Simulation summary

Task: estimate the r²SCAN result for CoMoP2 (space group #194).
Answer: unit cell volume 104.4 Å³ and number of atoms in the cell 8

Task: estimate the r²SCAN result for Ba5PdInPb (space group Fmmm).
Answer: unit-cell volume 2662 Å³, number of atoms in the cell 64 and volume per atom 41.59 Å³

Q: What does revPBE give for NbTaSe8 (space group #89)?
A: The conventional cell volume is 238.4 Å³ and the number of formula units Z is 1.

Q: What does r²SCAN give for Sc4IrCu2Zn (space group R-3m)?
A: The unit cell volume (hexagonal axes) is 413.8 Å³ and the number of formula units Z is 3.

Q: What does r2SCAN+U give for Mn3B7O13Br (space group #219)?
A: The conventional cell volume is 1849 Å³, the number of formula units Z is 8 and the volume per atom is 9.630 Å³.

Task: estimate the r²SCAN result for Mg5S3Se2 (space group #160).
Answer: volume of the conventional unit cell (hexagonal axes) 719.2 Å³ and number of formula units Z 3

Task: estimate the r²SCAN result for Mo2ZrPbS6 (space group #176).
Answer: unit cell volume (Z = 2) 437.4 Å³

Task: estimate the r²SCAN result for Al2ZnAg9 (space group #123).
Answer: cell volume V 199.2 Å³ and number of formula units Z 1

Q: What does GGA-PBEsol give for Al3Ga2InN6 (space group #8)?
A: The unit-cell volume (24 atoms) is 276.4 Å³ and the volume per atom is 11.52 Å³.

Q: What does vdW-DF2 give for IrNaRbF6 (space group #149)?
A: The conventional cell volume is 171.8 Å³ and the number of atoms in the cell is 9.

Q: What does r²SCAN give for Ga4Ir5V (space group #123)?
A: The unit cell volume (Z = 1) is 138.5 Å³.

Task: estimate the r²SCAN result for Li2GeIrO6 (space group #13).
Answer: volume of the unit cell 199.8 Å³ and number of atoms in the cell 20

Q: What does MACE-MPA-0 (machine-learned potential) give for In2ZnGeO6 (space group #187)?
A: The cell volume (Z = 1) is 125.0 Å³.

Q: What does PET-MAD-S 1.6 (machine-learned potential) give for Nb4CN3 (space group #25)?
A: The unit cell volume is 173.7 Å³ and the number of atoms in the cell is 16.

Task: estimate the r2SCAN+D4 result for hexagonal NbB2.
Answer: unit cell volume 27.45 Å³ and number of atoms in the cell 3

Q: What does r²SCAN give for Sn2Ni4MgSr (space group #166)?
A: The unit-cell volume (hexagonal axes) is 425.3 Å³ and the number of formula units Z is 3.

Task: estimate the MACE-MPA-0 (machine-learned potential) result for OsSc2Mg3 (space group #123).
Answer: unit cell volume 128.9 Å³ and number of atoms in the cell 6

Task: estimate the r2SCAN+U result for Li7Cu5Mn12O32 (space group P1).
Answer: volume of the unit cell 552.7 Å³ and number of formula units Z 1

Task: estimate the GGA-PBEsol result for GaNi2Pt (space group #123).
Answer: unit-cell volume (Z = 1) 49.28 Å³

Q: What does GGA-PBEsol give for WGe2 (space group #139)?
A: The cell volume V (Z = 2) is 89.58 Å³.

Q: What does SevenNet-l3i5 (machine-learned potential) give for OsKF6 (space group #166)?
A: The cell volume (hexagonal axes, Z = 3) is 392.2 Å³ and the volume per atom is 16.34 Å³.

Q: What does r2SCAN+rVV10 give for Ga2Ti2N (space group #164)?
A: The unit cell volume is 67.30 Å³ and the number of atoms in the cell is 5.

Q: What does r²SCAN give for SrCuSbOSe2 (space group P21/m)?
A: The cell volume (12 atoms) is 254.9 Å³.

Task: estimate the GGA-PBEsol result for Sn3MgS4 (space group #166).
Answer: unit cell volume (hexagonal axes, Z = 3) 535.7 Å³